{"compound": "dimolybdenum nitride", "space_group": "I41/amd, no. 141", "method": "GGA-PBEsol", "unit cell volume (Z = 4) [Å³]": 141.4, "volume per atom [Å³]": 11.79}
{"compound": "TaAl4", "space_group": "R-3m, no. 166", "method": "HSE", "unit cell volume (hexagonal axes, 15 atoms) [Å³]": 252.0}
{"compound": "CdBeZn2Se2Te2", "space_group": "Cmm2, no. 35", "method": "SevenNet-0+D3(BJ) (machine-learned potential)", "unit cell volume (Z = 2) [Å³]": 400.2}
{"compound": "K2PtCl6-type rubidium hafnium chloride", "method": "r²SCAN", "unit cell volume (Z = 4) [Å³]": 1058, "volume per atom [Å³]": 29.40}
{"compound": "Th6Zr21C26", "space_group": "Fm-3m, no. 225", "method": "GGA-PBEsol", "unit cell volume [Å³]": 2981, "number of formula units Z": 4}
{"compound": "Cs2ScI5", "space_group": "P4/mmm, no. 123", "method": "HSE12s", "unit cell volume [Å³]": 411.0, "number of formula units Z": 1}
{"compound": "Ba2TlTaO6", "space_group": "Fm-3m", "method": "r2SCANh", "unit cell volume [Å³]": 595.2, "number of atoms in the cell": 40}
{"compound": "Li3Ag", "space_group": "Fm-3m, no. 225", "method": "MACE-MPA-0 (machine-learned potential)", "unit cell volume [Å³]": 274.8, "number of formula units Z": 4}
{"compound": "Ta6Nb5", "space_group": "C2/m", "method": "r²SCAN", "unit cell volume [Å³]": 397.0, "number of atoms in the cell": 22}
{"compound": "Heusler ZrPd2In", "method": "HSE", "unit cell volume (Z = 4) [Å³]": 284.5, "volume per atom [Å³]": 17.78}
{"compound": "Zr2Si3C2Ge3", "space_group": "R3m, no. 160", "method": "GGA-PBE", "unit cell volume (hexagonal axes, 30 atoms) [Å³]": 531.0, "volume per atom [Å³]": 17.70}
{"compound": "Mn3Co", "space_group": "Cmcm, no. 63", "method": "r²SCAN", "unit cell volume (16 atoms) [Å³]": 205.9, "volume per atom [Å³]": 12.87}
{"compound": "Ti6CN5", "space_group": "P2/m, no. 10", "method": "r²SCAN", "unit cell volume [Å³]": 115.5, "number of atoms in the cell": 12}
{"compound": "orthorhombic cesium lead bromide", "method": "GGA-PBEsol", "unit cell volume [Å³]": 734.2, "number of atoms in the cell": 20, "volume per atom [Å³]": 36.71}
{"compound": "Sc2GaAlN4", "space_group": "P4/mmm, no. 123", "method": "GGA-PBEsol", "unit cell volume [Å³]": 81.64, "number of atoms in the cell": 8}
{"compound": "Ge5Si7", "space_group": "P3m1", "method": "Tersoff (force field)", "unit cell volume (12 atoms) [Å³]": 252.7, "volume per atom [Å³]": 21.06}
{"compound": "LuNbS4", "space_group": "I-4m2", "method": "GGA-PBEsol", "unit cell volume [Å³]": 275.7, "number of atoms in the cell": 12}
{"compound": "Au2BrCl", "space_group": "Pmmn, no. 59", "method": "r2SCAN+rVV10", "unit cell volume [Å³]": 206.4, "number of formula units Z": 2, "volume per atom [Å³]": 25.80}
{"compound": "WGe2", "space_group": "Pnma", "method": "r²SCAN", "unit cell volume (12 atoms) [Å³]": 188.8}
{"compound": "KTaS3", "space_group": "Cmc21, no. 36", "method": "HSEsol", "unit cell volume [Å³]": 542.4, "number of formula units Z": 4, "volume per atom [Å³]": 27.12}
{"compound": "HfTiSeTe3", "space_group": "Pm, no. 6", "method": "rev-vdW-DF2", "unit cell volume [Å³]": 162.0, "number of formula units Z": 1, "volume per atom [Å³]": 27.00}
{"compound": "GaCrO2", "space_group": "R-3m, no. 166", "method": "r2SCAN+U", "unit cell volume (hexagonal axes) [Å³]": 134.9, "number of formula units Z": 3, "volume per atom [Å³]": 11.24}
{"compound": "beryllium chromite", "space_group": "Pnma, no. 62", "method": "PBE+U", "unit cell volume (Z = 4) [Å³]": 266.8}
{"compound": "CsBiMn4Te3", "space_group": "Amm2", "method": "HSE", "unit cell volume (18 atoms) [Å³]": 688.0}